{"formula": "Ti5NbC5", "sg": "C2/m", "case": "(010) surface", "xc": "r2SCAN", "surface energy σ [J/m^2]": 1.74}
{"formula": "Ba5SrS2Se4", "sg": "C2/m", "xc": "SevenNet-l3i5 (machine-learned potential)", "minimum optical phonon frequency ω_min at the Γ point (imaginary modes negative) [cm⁻¹]": 52.36}